With r²SCAN, we obtain for GaRbGe2O6 (space group Fdd2) a unit cell volume (80 atoms) of 1398 Å³. Calculations on Mo3Se2S2 (space group C2/m) with PET-OMat-S (machine-learned potential) yield a unit cell volume of 247.5 Å³ and a number of atoms in the cell of 14. With CHGNet 0.3.0 (machine-learned potential), we obtain for Nb2O5 (space group Pmmn) a unit cell volume of 204.7 Å³ and a number of atoms in the cell of 14. Calculations on GdTiO3 (space group Pnma) with r2SCAN+U yield a unit cell volume (Z = 4) of 237.2 Å³ and a volume per atom of 11.86 Å³. With r2SCAN+U, we obtain for LiNiFe2F7 (space group P-1) a unit cell volume of 252.1 Å³ and a number of atoms in the cell of 22. With r²SCAN, we obtain for L11 PdAg (space group R-3m) a unit cell volume (hexagonal axes) of 96.83 Å³, a number of atoms in the cell of 6 and a volume per atom of 16.14 Å³. With r2SCAN+rVV10, we obtain for Zr2MgTbNaB5 (space group P-3) a unit cell volume (80 atoms) of 1272 Å³. With r²SCAN, we obtain for Rh3Ba7 (space group P6_3mc) a unit cell volume of 758.2 Å³ and a number of atoms in the cell of 20.